Simulation summary

r²SCAN run on TiWMoMn (#216) finished: volume of the conventional unit cell (16 atoms) = 232.8 Å³
r²SCAN run on WGe (#187) finished: volume of the conventional unit cell (2 atoms) = 31.76 Å³
MACE-MPA-0 (machine-learned potential) run on La₃YSi₄ (#38) finished: volume of the conventional unit cell (16 atoms) = 395.8 Å³
r²SCAN run on TiV5C6 (C2/m) finished: volume of the conventional unit cell (Z = 2) = 217.9 Å³, volume per atom = 9.080 Å³
r²SCAN run on Na₃Cd₄VS₈ (#81) finished: volume of the conventional unit cell = 411.0 Å³, number of formula units Z = 1
r²SCAN+U run on Na₃MnCr₂O₆ (#12) finished: volume of the conventional unit cell = 247.4 Å³, number of atoms in the cell = 24
r²SCAN+rVV10 run on HgZn2Cl6 (C222) finished: volume of the conventional unit cell = 457.7 Å³, number of formula units Z = 2, volume per atom = 25.43 Å³
GGA-PBEsol run on TaPd₂Cu (#123) finished: volume of the conventional unit cell (Z = 1) = 57.72 Å³
r²SCAN run on millerite (nickel monosulfide) (#160) finished: volume of the conventional unit cell (hexagonal axes, 18 atoms) = 249.7 Å³
r²SCAN+D4 run on CsCl-type ErAu finished: volume of the conventional unit cell (Z = 1) = 43.80 Å³
r²SCAN run on Al₅AsSb₄ (#160) finished: volume of the conventional unit cell (hexagonal axes) = 843.6 Å³, number of formula units Z = 3
LDA run on SrAuIn2Ge (I4mm) finished: volume of the conventional unit cell (Z = 2) = 233.8 Å³, volume per atom = 23.38 Å³
r²SCAN run on CuTa₂S₄ (#160) finished: volume of the conventional unit cell (hexagonal axes) = 377.2 Å³, number of atoms in the cell = 21
PBE+U run on BaMnC₂O₆ (#167) finished: volume of the conventional unit cell (hexagonal axes) = 809.4 Å³, number of atoms in the cell = 60
PET-OMat-S (machine-learned potential) run on ZnFeNiO₄ (#74) finished: volume of the conventional unit cell = 300.7 Å³, number of atoms in the cell = 28
revTPSS run on chalcopyrite AgAlSe2 (I-42d) finished: volume of the conventional unit cell = 392.8 Å³, number of atoms in the cell = 16, volume per atom = 24.55 Å³